{"formula": "Cd2ZnAsI3", "sg": "#6", "xc": "r²SCAN+rVV10", "per-atom electron population of the occupied Cd(4d) states": 10, "occupied Cd 4d band centre relative to the VBM [eV]": -8.38, "per-atom electron population of the occupied Zn(3d) states": 10, "occupied Zn 3d band centre relative to the VBM [eV]": -6.91, "per-atom electron population of the occupied As(4s) states": 1.8, "occupied As 4s band centre relative to the VBM [eV]": -10.26}
{"formula": "KUGeO5", "sg": "C2/c", "xc": "r²SCAN+U", "per-atom electron population of the occupied Ge(4s) states": 0.6, "occupied Ge 4s band centre relative to the VBM [eV]": -7.77, "per-atom electron population of the occupied Ge(4p) states": 0.9, "occupied Ge 4p band centre relative to the VBM [eV]": -4.50, "per-atom electron population of the occupied O(2p) states": 4.8, "occupied O 2p band centre relative to the VBM [eV]": -2.81}
{"formula": "VRhPd intermetallic", "sg": "#107", "xc": "r²SCAN", "per-atom electron population of the occupied V(3d) states": 3.8, "normalized first moment of the occupied V 3d projected density of states about E_F [eV]": -2.24, "per-atom electron population of the occupied Rh(4d) states": 8.3, "normalized first moment of the occupied Rh 4d projected density of states about E_F [eV]": -2.96, "per-atom electron population of the occupied Pd(4d) states": 9.2, "normalized first moment of the occupied Pd 4d projected density of states about E_F [eV]": -3.46}
{"formula": "SrAg3Zn intermetallic", "sg": "#194", "xc": "r²SCAN", "per-atom electron population of the occupied Ag(4d) states": 9.9, "normalized first moment of the occupied Ag 4d projected density of states about E_F [eV]": -4.96, "per-atom electron population of the occupied Zn(3d) states": 10, "normalized first moment of the occupied Zn 3d projected density of states about E_F [eV]": -7.55}
{"formula": "La3PtAl3Ge2 (lanthanum platinum aluminum germanide)", "sg": "#189", "xc": "r²SCAN", "per-atom electron population of the occupied La(5d) states": 2.2, "normalized first moment of the occupied La 5d projected density of states about E_F [eV]": -2.55, "per-atom electron population of the occupied La(4f) states": 0.2, "normalized first moment of the occupied La 4f projected density of states about E_F [eV]": -1.96, "per-atom electron population of the occupied Pt(5d) states": 8.9, "normalized first moment of the occupied Pt 5d projected density of states about E_F [eV]": -4.08}
{"formula": "La2Ir3Ga5 intermetallic", "sg": "#72", "xc": "r²SCAN", "per-atom electron population of the occupied Ga(4s) states": 1.1, "normalized first moment of the occupied Ga 4s projected density of states about E_F [eV]": -6.67, "per-atom electron population of the occupied Ga(4p) states": 2.1, "normalized first moment of the occupied Ga 4p projected density of states about E_F [eV]": -3.28}
{"formula": "CeCo2Al8 intermetallic", "sg": "#55", "xc": "r²SCAN", "per-atom electron population of the occupied Ce(5d) states": 2.5, "normalized first moment of the occupied Ce 5d projected density of states about E_F [eV]": -2.98, "per-atom electron population of the occupied Ce(4f) states": 1.2, "normalized first moment of the occupied Ce 4f projected density of states about E_F [eV]": -0.45, "per-atom electron population of the occupied Co(3d) states": 8.1, "normalized first moment of the occupied Co 3d projected density of states about E_F [eV]": -2.17}
{"formula": "Sr2CuFeO3S", "sg": "#129", "xc": "r²SCAN", "per-atom electron population of the occupied S(3p) states": 5.2, "occupied S 3p band centre relative to the VBM [eV]": -3.84}
{"formula": "CoMoF6 (cobalt molybdenum fluoride)", "sg": "#148", "xc": "r²SCAN+U", "per-atom electron population of the occupied Co(3d) states": 7.1, "occupied Co 3d band centre relative to the VBM [eV]": -2.62, "per-atom electron population of the occupied Mo(4d) states": 3.4, "occupied Mo 4d band centre relative to the VBM [eV]": -4.01, "per-atom electron population of the occupied F(2p) states": 5.6, "occupied F 2p band centre relative to the VBM [eV]": -4.62}
{"formula": "Sc2Zr4Sn3N3 (scandium zirconium tin nitride)", "sg": "#15", "xc": "r²SCAN", "per-atom electron population of the occupied Sc(3d) states": 1.8, "normalized first moment of the occupied Sc 3d projected density of states about E_F [eV]": -2.78, "per-atom electron population of the occupied Zr(4d) states": 2.8, "normalized first moment of the occupied Zr 4d projected density of states about E_F [eV]": -2.97, "per-atom electron population of the occupied Sn(5s) states": 1.4, "normalized first moment of the occupied Sn 5s projected density of states about E_F [eV]": -7.78}
{"formula": "La2Cu intermetallic", "sg": "#139", "xc": "r²SCAN", "per-atom electron population of the occupied La(5d) states": 2.3, "normalized first moment of the occupied La 5d projected density of states about E_F [eV]": -1.34, "per-atom electron population of the occupied La(4f) states": 0.1, "normalized first moment of the occupied La 4f projected density of states about E_F [eV]": -1.06, "per-atom electron population of the occupied Cu(3d) states": 9.7, "normalized first moment of the occupied Cu 3d projected density of states about E_F [eV]": -3.00}
{"formula": "TiRhPt6 intermetallic", "sg": "#123", "xc": "r²SCAN", "per-atom electron population of the occupied Ti(3d) states": 2.7, "normalized first moment of the occupied Ti 3d projected density of states about E_F [eV]": -2.94, "per-atom electron population of the occupied Rh(4d) states": 8.2, "normalized first moment of the occupied Rh 4d projected density of states about E_F [eV]": -2.36, "per-atom electron population of the occupied Pt(5d) states": 8.9, "normalized first moment of the occupied Pt 5d projected density of states about E_F [eV]": -3.70}
{"formula": "CsLiCu2Cl4 (cesium lithium copper chloride)", "sg": "#23", "xc": "r²SCAN+rVV10", "per-atom electron population of the occupied Cs(5p) states": 6.0, "occupied Cs 5p band centre relative to the VBM [eV]": -7.87, "per-atom electron population of the occupied Cu(3d) states": 9.8, "occupied Cu 3d band centre relative to the VBM [eV]": -1.23, "per-atom electron population of the occupied Cl(3p) states": 5.7, "occupied Cl 3p band centre relative to the VBM [eV]": -3.76}
{"formula": "Zr2TaTe6", "sg": "C2/m", "xc": "r²SCAN+rVV10", "per-atom electron population of the occupied Te(5p) states": 4.3, "normalized first moment of the occupied Te 5p projected density of states about E_F [eV]": -3.00}
{"formula": "Tl2UNpS6 (thallium uranium neptunium sulfide)", "sg": "#14", "xc": "r²SCAN+rVV10", "per-atom electron population of the occupied Tl(6s) states": 1.9, "occupied Tl 6s band centre relative to the VBM [eV]": -3.79, "per-atom electron population of the occupied Tl(6p) states": 0.8, "per-atom electron population of the occupied U(6d) states": 2.9, "per-atom electron population of the occupied U(5f) states": 2.8, "occupied U 5f band centre relative to the VBM [eV]": -1.67}
{"formula": "Hg4TeSe3", "sg": "#31", "xc": "r²SCAN+rVV10", "per-atom electron population of the occupied Hg(5d) states": 10, "normalized first moment of the occupied Hg 5d projected density of states about E_F [eV]": -6.81, "per-atom electron population of the occupied Te(5s) states": 1.9, "normalized first moment of the occupied Te 5s projected density of states about E_F [eV]": -11.22, "per-atom electron population of the occupied Te(5p) states": 4.8, "normalized first moment of the occupied Te 5p projected density of states about E_F [eV]": -2.31}
{"formula": "BaP4O11", "sg": "P21/c", "xc": "r²SCAN", "per-atom electron population of the occupied Ba(5p) states": 5.9, "occupied Ba 5p band centre relative to the VBM [eV]": -9.36, "per-atom electron population of the occupied P(3p) states": 1.1, "occupied P 3p band centre relative to the VBM [eV]": -5.71, "per-atom electron population of the occupied O(2p) states": 5.0, "occupied O 2p band centre relative to the VBM [eV]": -2.84}
{"formula": "Heusler YCu2In", "sg": "#225", "xc": "r²SCAN", "per-atom electron population of the occupied Y(4d) states": 2.5, "normalized first moment of the occupied Y 4d projected density of states about E_F [eV]": -2.31, "per-atom electron population of the occupied Cu(3d) states": 9.7, "normalized first moment of the occupied Cu 3d projected density of states about E_F [eV]": -3.02, "per-atom electron population of the occupied In(5s) states": 1.2, "normalized first moment of the occupied In 5s projected density of states about E_F [eV]": -6.12}
{"formula": "hexagonal strontium nickelate", "xc": "r²SCAN+U", "per-atom electron population of the occupied Ni(3d) states": 8.0, "occupied Ni 3d band centre relative to the VBM [eV]": -3.77, "per-atom electron population of the occupied O(2p) states": 5.0, "occupied O 2p band centre relative to the VBM [eV]": -2.41}
{"formula": "Sr4Al3Si", "sg": "Pmm2", "xc": "r²SCAN", "per-atom electron population of the occupied Al(3p) states": 2.9, "normalized first moment of the occupied Al 3p projected density of states about E_F [eV]": -1.43, "per-atom electron population of the occupied Si(3p) states": 3.7, "normalized first moment of the occupied Si 3p projected density of states about E_F [eV]": -1.82}
{"formula": "K2Rh2NpSe6 (potassium rhodium neptunium selenide)", "sg": "#12", "xc": "r²SCAN+rVV10", "per-atom electron population of the occupied K(3p) states": 6.0, "occupied K 3p band centre relative to the VBM [eV]": -14.31, "per-atom electron population of the occupied Rh(4d) states": 7.9, "occupied Rh 4d band centre relative to the VBM [eV]": -2.39, "per-atom electron population of the occupied Np(6d) states": 2.4, "per-atom electron population of the occupied Np(5f) states": 4.0}
{"formula": "ZrTiSnO6 (zirconium titanium tin oxide)", "sg": "#102", "xc": "r²SCAN", "per-atom electron population of the occupied Sn(5p) states": 0.8, "occupied Sn 5p band centre relative to the VBM [eV]": -4.28, "per-atom electron population of the occupied O(2p) states": 5.0, "occupied O 2p band centre relative to the VBM [eV]": -2.50}
{"formula": "Ti3Au4Sn4 intermetallic", "sg": "#121", "xc": "r²SCAN", "per-atom electron population of the occupied Sn(5p) states": 3.1, "occupied Sn 5p band centre relative to the VBM [eV]": -2.76}
{"formula": "Rb4Ce3PuS8", "sg": "R-3m", "xc": "r²SCAN+rVV10", "per-atom electron population of the occupied Rb(4p) states": 6.0, "occupied Rb 4p band centre relative to the VBM [eV]": -11.87, "per-atom electron population of the occupied Ce(5d) states": 1.7, "per-atom electron population of the occupied Ce(4f) states": 1.2, "occupied Ce 4f band centre relative to the VBM [eV]": -0.33, "per-atom electron population of the occupied Pu(6d) states": 2.0}
{"formula": "Fe3(SO4)2(OH)5·2H2O", "sg": "#1", "xc": "r²SCAN+U+rVV10", "per-atom electron population of the occupied Fe(3d) states": 5.6, "occupied Fe 3d band centre relative to the VBM [eV]": -5.69, "per-atom electron population of the occupied H(1s) states": 0.3, "occupied H 1s band centre relative to the VBM [eV]": -6.54, "per-atom electron population of the occupied S(3p) states": 1.2, "occupied S 3p band centre relative to the VBM [eV]": -6.52}
{"formula": "TlCuThSe3 (thallium copper thorium selenide)", "sg": "#63", "xc": "r²SCAN+rVV10", "per-atom electron population of the occupied Th(5f) states": 0.6, "occupied Th 5f band centre relative to the VBM [eV]": -1.41, "per-atom electron population of the occupied Se(4p) states": 4.5, "occupied Se 4p band centre relative to the VBM [eV]": -2.43}
{"formula": "ScNi2Sb (scandium nickel antimonide)", "sg": "#194", "xc": "r²SCAN", "per-atom electron population of the occupied Sc(3d) states": 1.9, "normalized first moment of the occupied Sc 3d projected density of states about E_F [eV]": -2.33, "per-atom electron population of the occupied Ni(3d) states": 8.9, "normalized first moment of the occupied Ni 3d projected density of states about E_F [eV]": -2.09, "per-atom electron population of the occupied Sb(5s) states": 1.5, "normalized first moment of the occupied Sb 5s projected density of states about E_F [eV]": -10.79}
{"formula": "Cu5Au4Al", "sg": "P-1", "xc": "r²SCAN", "per-atom electron population of the occupied Cu(3d) states": 9.8, "normalized first moment of the occupied Cu 3d projected density of states about E_F [eV]": -2.74, "per-atom electron population of the occupied Au(5d) states": 9.7, "normalized first moment of the occupied Au 5d projected density of states about E_F [eV]": -5.22, "per-atom electron population of the occupied Al(3p) states": 2.7, "normalized first moment of the occupied Al 3p projected density of states about E_F [eV]": -4.45}
{"formula": "Rb2PbNpBr8 (rubidium lead neptunium bromide)", "sg": "#10", "xc": "r²SCAN+U", "per-atom electron population of the occupied Np(5f) states": 3.8, "occupied Np 5f band centre relative to the VBM [eV]": -1.72, "per-atom electron population of the occupied Br(4p) states": 5.4, "occupied Br 4p band centre relative to the VBM [eV]": -1.63}
{"formula": "Rb4ScPu3S8 (rubidium scandium plutonium sulfide)", "sg": "#166", "xc": "r²SCAN+rVV10", "per-atom electron population of the occupied Rb(4p) states": 6.0, "occupied Rb 4p band centre relative to the VBM [eV]": -11.75, "per-atom electron population of the occupied Sc(3d) states": 1.5, "per-atom electron population of the occupied Pu(6d) states": 2.0, "per-atom electron population of the occupied Pu(5f) states": 5.3, "occupied Pu 5f band centre relative to the VBM [eV]": -0.78}
{"formula": "La4Ni3RuSi4", "sg": "P-4m2", "xc": "r²SCAN", "per-atom electron population of the occupied La(5d) states": 2.4, "normalized first moment of the occupied La 5d projected density of states about E_F [eV]": -2.18, "per-atom electron population of the occupied La(4f) states": 0.2, "normalized first moment of the occupied La 4f projected density of states about E_F [eV]": -2.00, "per-atom electron population of the occupied Ni(3d) states": 8.8, "normalized first moment of the occupied Ni 3d projected density of states about E_F [eV]": -2.40}
{"formula": "TlBi(SeO4)2", "sg": "#148", "xc": "r²SCAN", "per-atom electron population of the occupied Tl(6s) states": 2.0, "occupied Tl 6s band centre relative to the VBM [eV]": -2.19, "per-atom electron population of the occupied Tl(6p) states": 0.4, "occupied Tl 6p band centre relative to the VBM [eV]": -2.63, "per-atom electron population of the occupied Bi(6s) states": 1.9, "occupied Bi 6s band centre relative to the VBM [eV]": -8.02}